{"formula": "Ga1 In1 P2", "sg": "No. 115", "xc": "MS2", "conventional cell volume [Å³]": 182.0, "number of atoms in the cell": 8}
{"formula": "Mg3Sc4Rh", "sg": "P4/mmm", "xc": "DFT-PBEsol", "conventional cell volume [Å³]": 169.1, "number of formula units Z": 1, "volume per atom [Å³]": 21.14}
{"formula": "HfZr2Al", "sg": "P4/mmm", "xc": "DFT (r2SCAN)", "conventional cell volume (4 atoms) [Å³]": 82.80}
{"formula": "Hf1 O9 Pb1 Si3", "sg": "No. 188", "xc": "MACE-MPA-0 (machine-learned potential)", "conventional cell volume (Z = 2) [Å³]": 396.5, "volume per atom [Å³]": 14.16}
{"formula": "LaScB2Se6", "sg": "R-3", "xc": "DFT (r2SCAN)", "conventional cell volume (hexagonal axes, 30 atoms) [Å³]": 765.8, "volume per atom [Å³]": 25.53}
{"formula": "Mo1 Ni4", "sg": "No. 166", "xc": "MACE-MPA-0 (machine-learned potential)", "conventional cell volume (hexagonal axes, 15 atoms) [Å³]": 179.9}
{"formula": "Al1 Ir6 Zn3 Zr2", "sg": "No. 71", "xc": "PET-OMat-S (machine-learned potential)", "conventional cell volume [Å³]": 365.8, "number of formula units Z": 2}
{"formula": "Ca1 Ga1 Rh2 Si1", "sg": "No. 107", "xc": "OFR2", "conventional cell volume [Å³]": 171.0, "number of formula units Z": 2}
{"formula": "Se2 Ta1 Te2 W1", "sg": "No. 187", "xc": "PBE+D3(BJ)", "conventional cell volume (Z = 1) [Å³]": 134.8}
{"formula": "Zn2SeTe", "sg": "I-42m", "xc": "PET-OMAD-S (machine-learned potential)", "conventional cell volume [Å³]": 802.4, "number of atoms in the cell": 32, "volume per atom [Å³]": 25.08}
{"formula": "SrCuO4", "sg": "P-1", "xc": "DFT (r2SCAN)", "conventional cell volume [Å³]": 156.3, "number of formula units Z": 2, "volume per atom [Å³]": 13.03}
{"formula": "Mo1 O6 Te1", "sg": "No. 25", "xc": "DFT-PBE", "conventional cell volume (8 atoms) [Å³]": 112.6}
{"formula": "Ac1 S8 Tl2", "sg": "No. 12", "xc": "r2SCAN+rVV10", "conventional cell volume (22 atoms) [Å³]": 576.8}
{"formula": "Al1 Ga1 O3", "sg": "No. 160", "xc": "SevenNet-0+D3(BJ) (machine-learned potential)", "remark": "doubtful: it relaxed to a cell whose proportions differ from the given one's by over 8%", "conventional cell volume (hexagonal axes) [Å³]": 147.0, "number of formula units Z": 3}
{"formula": "BiTeI", "sg": "Pnma", "xc": "vdW-DF3-opt2", "conventional cell volume [Å³]": 438.0, "number of atoms in the cell": 12}
{"formula": "Bi4Se4I3Br", "sg": "Cm", "xc": "HSE06+D3(BJ)", "conventional cell volume (24 atoms) [Å³]": 783.1}